Calculated properties

We ran HSE06 with spin–orbit coupling on Ag3PSe4 (I-42m) and found that its intrinsic Seebeck coefficient at 900 K with DOS scattering is -654 μV/K.

We ran r²SCAN with spin–orbit coupling on orthorhombic silver selenide (remark: The undoped crystal's own electrons and holes change the coefficient by 10 μV/K or more up to 10²⁰ per cm³ at 300 K, up to 10²⁰ at 600 K and up to 10²¹ at 900 K, and the second set's often at heavier doping and lower temperature too. Those values, of which some even have their sign reversed, hang on the overlap, and on giving electrons and holes the same relaxation time. r2SCAN can close a real gap. HSE06 gives these bands no gap) and found that its intrinsic Seebeck coefficient at 300 K with DOS scattering is -110 μV/K, its intrinsic Seebeck coefficient at 600 K with DOS scattering is -87 μV/K and its intrinsic Seebeck coefficient at 900 K with DOS scattering is -73 μV/K.

We ran r²SCAN with spin–orbit coupling on Sr2MgBi2 (Cmc21) (remark: The undoped crystal's own electrons and holes change the coefficient by 10 μV/K or more up to 10¹⁸ per cm³ at 600 K and up to 10¹⁹ at 900 K, and the second set's often at heavier doping and lower temperature too. Those values hang on the gap, and on giving electrons and holes the same relaxation time. r2SCAN usually makes a gap too narrow. HSE06 gives these bands a gap of 0.47 eV) and found that its intrinsic Seebeck coefficient at 600 K with DOS scattering is -216 μV/K and its intrinsic Seebeck coefficient at 900 K with DOS scattering is -170 μV/K.

When Sr2ZnZrS5 (Cmc21) is calculated with HSE06 with spin–orbit coupling, the intrinsic Seebeck coefficient at 900 K with DOS scattering is -643 μV/K.

We ran r²SCAN with spin–orbit coupling on FeAl3 (iron trialuminide) (P42/mnm) (remark: The undoped crystal's own electrons and holes change the coefficient by 10 μV/K or more up to 10¹⁸ per cm³ at 300 K, up to 10¹⁹ at 600 K and up to 10²⁰ at 900 K, and the second set's often at heavier doping and lower temperature too. Those values hang on the gap, and on giving electrons and holes the same relaxation time. HSE06 gives these bands a gap of 0.65 eV) and found that its intrinsic Seebeck coefficient at 300 K with DOS scattering is 348 μV/K, its intrinsic Seebeck coefficient at 600 K with DOS scattering is 224 μV/K and its intrinsic Seebeck coefficient at 900 K with DOS scattering is 166 μV/K.

When Cu2CdSiTeS3 (Cm) is calculated with r²SCAN with spin–orbit coupling (remark: The undoped crystal's own electrons and holes change the coefficient by 10 μV/K or more up to 10¹⁸ per cm³ at 900 K, and the second set's often at heavier doping and lower temperature too. Those values hang on the gap, and on giving electrons and holes the same relaxation time. r2SCAN usually makes a gap too narrow. HSE06 gives these bands a gap of 1.70 eV), the intrinsic Seebeck coefficient at 600 K with DOS scattering is -828 μV/K and the intrinsic Seebeck coefficient at 900 K with DOS scattering is -540 μV/K.

We ran r²SCAN with spin–orbit coupling on Ba3Te2Se (Immm) and found that its intrinsic Seebeck coefficient at 900 K with DOS scattering is -481 μV/K.

When BaSrMgBi2 (Cmc21) is calculated with r²SCAN with spin–orbit coupling (remark: The undoped crystal's own electrons and holes change the coefficient by 10 μV/K or more up to 10¹⁹ per cm³ at 600 K and up to 10¹⁹ at 900 K, and the second set's often at heavier doping and lower temperature too. Those values, of which some even have their sign reversed, hang on the gap, and on giving electrons and holes the same relaxation time. r2SCAN usually makes a gap too narrow. HSE06 gives these bands a gap of 0.32 eV), the intrinsic Seebeck coefficient at 300 K with DOS scattering is 187 μV/K, the intrinsic Seebeck coefficient at 600 K with DOS scattering is 24 μV/K and the intrinsic Seebeck coefficient at 900 K with DOS scattering is -23 μV/K.

When AgCuZnSiTe4 (I-4) is calculated with r²SCAN with spin–orbit coupling (remark: The undoped crystal's own electrons and holes change the coefficient by 10 μV/K or more up to 10¹⁹ per cm³ at 600 K and up to 10¹⁹ at 900 K, and the second set's often at heavier doping and lower temperature too. Those values, of which some even have their sign reversed, hang on the gap, and on giving electrons and holes the same relaxation time. r2SCAN usually makes a gap too narrow. HSE06 gives these bands a gap of 0.79 eV), the intrinsic Seebeck coefficient at 300 K with DOS scattering is -332 μV/K, the intrinsic Seebeck coefficient at 600 K with DOS scattering is -191 μV/K and the intrinsic Seebeck coefficient at 900 K with DOS scattering is -149 μV/K.

When Lu2Ta2O7 (Fd-3m) is calculated with r²SCAN with spin–orbit coupling (remark: The undoped crystal's own electrons and holes change the coefficient by 10 μV/K or more up to 10²⁰ per cm³ at 300 K, up to 10²¹ at 600 K and up to 10²¹ at 900 K, and the second set's often at heavier doping and lower temperature too. Those values hang on the overlap, and on giving electrons and holes the same relaxation time. r2SCAN can close a real gap. HSE06 gives these bands no gap), the intrinsic Seebeck coefficient at 300 K with DOS scattering is 46 μV/K, the intrinsic Seebeck coefficient at 600 K with DOS scattering is 67 μV/K and the intrinsic Seebeck coefficient at 900 K with DOS scattering is 72 μV/K.

When Na2AuSb (Cmcm) is calculated with r²SCAN with spin–orbit coupling (remark: The undoped crystal's own electrons and holes change the coefficient by 10 μV/K or more up to 10¹⁹ per cm³ at 600 K and up to 10¹⁹ at 900 K, and the second set's often at heavier doping and lower temperature too. Those values, of which some even have their sign reversed, hang on the gap, and on giving electrons and holes the same relaxation time. r2SCAN usually makes a gap too narrow. HSE06 gives these bands a gap of 0.53 eV), the intrinsic Seebeck coefficient at 300 K with DOS scattering is -542 μV/K, the intrinsic Seebeck coefficient at 600 K with DOS scattering is -297 μV/K and the intrinsic Seebeck coefficient at 900 K with DOS scattering is -215 μV/K.

When Cu2GaAlSe4 (I-4) is calculated with HSE06 with spin–orbit coupling, the intrinsic Seebeck coefficient at 900 K with DOS scattering is -964 μV/K.

We ran HSE06 with spin–orbit coupling on Ge2SeS (R3m) and found that its intrinsic Seebeck coefficient at 600 K with DOS scattering is 175 μV/K and its intrinsic Seebeck coefficient at 900 K with DOS scattering is 148 μV/K.

When Ho3AlC (Pm-3m) is calculated with r²SCAN with spin–orbit coupling (remark: The undoped crystal's own electrons and holes change the coefficient by 10 μV/K or more up to 10²⁰ per cm³ at 300 K, up to 10²¹ at 600 K and up to 10²¹ at 900 K, and the second set's often at heavier doping and lower temperature too. Those values, of which some even have their sign reversed, hang on the overlap, and on giving electrons and holes the same relaxation time. r2SCAN can close a real gap. In the DFT code and without spin-orbit coupling, HSE06 gives these bands no gap), the intrinsic Seebeck coefficient at 300 K with DOS scattering is -2 μV/K, the intrinsic Seebeck coefficient at 600 K with DOS scattering is -23 μV/K and the intrinsic Seebeck coefficient at 900 K with DOS scattering is -42 μV/K.

When AgCu2SbSe4 (I-42m) is calculated with r²SCAN with spin–orbit coupling (remark: The undoped crystal's own electrons and holes change the coefficient by 10 μV/K or more up to 10²⁰ per cm³ at 300 K, up to 10²⁰ at 600 K and up to 10²¹ at 900 K, and the second set's often at heavier doping and lower temperature too. Those values, of which some even have their sign reversed, hang on the overlap, and on giving electrons and holes the same relaxation time. r2SCAN can close a real gap), the intrinsic Seebeck coefficient at 300 K with DOS scattering is -52 μV/K, the intrinsic Seebeck coefficient at 600 K with DOS scattering is -39 μV/K and the intrinsic Seebeck coefficient at 900 K with DOS scattering is -22 μV/K.